First-principles data

MnP-type PdSi was studied in PBEsol, where its cell volume V (8 atoms) equals 116.7 Å³.

Cd₃Zn₄Te₇ (space group Cm) was studied in Stillinger-Weber (force field), where its unit cell volume equals 858.5 Å³ and its number of atoms in the cell equals 28.

Ra₂GdWO₆ (space group P6̄m2) was studied in r²SCAN+U, where its conventional cell volume equals 966.6 Å³, its number of formula units Z equals 6 and its volume per atom equals 16.11 Å³.

Sc₃Ga (space group Pm3̄m) was studied in LDA, where its volume of the conventional unit cell equals 77.10 Å³ and its number of atoms in the cell equals 4.

Within r2SCAN, GaTiN2 (space group R-3m) is found to have a unit cell volume (hexagonal axes) of 114.5 Å³ and a number of atoms in the cell of 12.

Within PBEsol, HfSi₃O₈ (space group Immm) is found to have a volume of the unit cell of 217.4 Å³ and a number of formula units Z of 2.

Within PBE, body-centered cubic Pt is found to have a volume of the conventional unit cell of 31.53 Å³ and a number of atoms in the cell of 2.

Within SevenNet-0 (machine-learned potential), Zn₅Pb (space group R32) is found to have a cell volume (hexagonal axes, Z = 3) of 361.1 Å³.

Within r2SCAN, YCoB4 (space group Cmmm) is found to have a volume of the unit cell of 227.5 Å³ and a number of formula units Z of 4.

InGaSb₂ (space group Pmn2₁) was studied in CHGNet 0.3.0 (machine-learned potential), where its volume of the unit cell equals 265.9 Å³ and its number of formula units Z equals 2.

Within vdW-DF-cx, HfTaGe₂Si₂ (space group C2) is found to have a unit cell volume of 192.8 Å³ and a number of atoms in the cell of 12.

Within SevenNet-0 (machine-learned potential), In5AlP6 (space group R3) is found to have a cell volume (hexagonal axes) of 911.9 Å³, a number of formula units Z of 3 and a volume per atom of 25.33 Å³.